Simulation summary

YMn8Fe4 (space group Cm, No. 8)
functional: r2SCAN meta-GGA
DOS(EF): 0.72 per eV per atom

Ca2Zn4Ga3Si (space group P-4m2)
functional: r2SCAN meta-GGA
DOS(EF): 0.33 per eV per atom

Gd2Ir3Ge5 (space group Ibam)
functional: r2SCAN meta-GGA
DOS(EF): 0.34 per eV per atom

La3MgRh (space group C2/m)
functional: r2SCAN meta-GGA
DOS(EF): 0.86 per eV per atom